CsSnPO4 (space group No. 62) by r²SCAN => computed band gap 3.6 eV